Calculated properties

B20 manganese monogermanide, -3% axial strain in the [001] direction | PBEsol+DMFT | largest long-lived d-shell local moment in the paramagnetic state: 1.160 Bohr magnetons | largest unscreened (instantaneous) d-shell local moment: 2.232 Bohr magnetons | effective mass enhancement: 2.531